Crystal	Symmetry	Functional	Remark	Result
rock-salt CdTe	Fm-3m	PBE	-	cell volume 231.6 Å³; number of formula units Z 4; volume per atom 28.95 Å³
tetragonal Bi2La2O4IBr3	I4mm	rev-vdW-DF2	-	unit cell volume 545.5 Å³; number of formula units Z 2
orthorhombic PdTiSi	Pnma	PBEsol	-	cell volume (12 atoms) 173.4 Å³
orthorhombic BiB3O6	-	r2SCAN+rVV10	-	cell volume V 349.2 Å³; number of atoms in the cell 40
AgAuS	P21	r²SCAN	-	cell volume 283.2 Å³; number of formula units Z 4; volume per atom 23.60 Å³
monoclinic PoTeSe4	C2	LDA	doubtful: it relaxed to a cell whose proportions differ from the given one's by over 8%	volume of the conventional unit cell 631.6 Å³; number of atoms in the cell 24; volume per atom 26.32 Å³
cubic ZnPtNbLi	F-43m	PBE	-	unit-cell volume 237.1 Å³; number of formula units Z 4
Al3Sn2F17	Cm	r²SCAN	-	volume of the unit cell (44 atoms) 616.9 Å³; volume per atom 14.02 Å³